According to the Boltzmann equation for a metal (r2SCAN, scaled by Ziman's formula, with PBEsol's spin-orbit correction), PdAuTl₂ intermetallic (No. 164) has a phonon-limited resistivity at 77 K by Ziman's formula in r2SCAN, with any correction for spin-orbit coupling of 2.88 μΩ cm.